Sn3PbTe4 (Pm-3m)
functional: r2SCAN+rVV10
volume of the unit cell: 259.3 Å³
number of formula units Z: 1

YAG (Al5Y3O12)
functional: revPBE
unit cell volume: 1808 Å³
number of atoms in the cell: 160
volume per atom: 11.30 Å³

AuNaCO3 (Pnma)
functional: r²SCAN
unit cell volume: 326.4 Å³
number of atoms in the cell: 24
volume per atom: 13.60 Å³

YGdTe2 (P-6m2)
functional: SevenNet-l3i5 (machine-learned potential)
cell volume V (4 atoms): 120.7 Å³

Li2RbCsTe2 (P4mm)
functional: PBEsol
volume of the conventional unit cell: 196.5 Å³
number of formula units Z: 1

HfZrN2 (P-6m2)
functional: PBE
unit cell volume (4 atoms): 47.63 Å³

Zr2PbBaO6 (Amm2)
functional: PBEsol
unit cell volume: 291.2 Å³
number of formula units Z: 2
volume per atom: 14.56 Å³

TiTa3Co2 (Fmm2)
functional: r²SCAN
unit cell volume: 361.9 Å³
number of atoms in the cell: 24
volume per atom: 15.08 Å³

Co9Li3O16 (P1)
functional: r2SCAN+U
conventional cell volume (28 atoms): 256.5 Å³
volume per atom: 9.160 Å³

B20 RuGe
functional: r2SCAN+rVV10
conventional cell volume (8 atoms): 113.2 Å³
volume per atom: 14.15 Å³

IrGaMnO6 (C2/c)
functional: r2SCAN+U
cell volume V (36 atoms): 370.8 Å³
volume per atom: 10.30 Å³

In4Ge5Se4Br2 (R-3m)
functional: r2SCAN+rVV10
conventional cell volume (hexagonal axes): 1246 Å³
number of atoms in the cell: 45

Ti2SrBaO6 (Imm2)
functional: PW91
cell volume V: 256.7 Å³
number of atoms in the cell: 20

crednerite MnCuO2
functional: r²SCAN
cell volume V (Z = 2): 92.00 Å³
volume per atom: 11.50 Å³

V3InO9 (C2/c)
functional: r²SCAN
volume of the conventional unit cell: 870.0 Å³
number of formula units Z: 4

CuW2Ta2 (I4/mmm)
functional: PBEsol
unit cell volume: 156.7 Å³
number of formula units Z: 2